First-principles data

MACE-MPA-0 (machine-learned potential) gives CsPbSnBr5 (space group Fmmm) a cell volume V of 2399 Å³, a number of atoms in the cell of 64 and a volume per atom of 37.49 Å³.